First-principles data

Formula; Space group; Theory; Band gap by QSGW with the vertex [eV]; Least direct gap by QSGW with the vertex [eV]
Mg2SrP2; P-3m1; QSGW with the vertex; 2.61; 3.37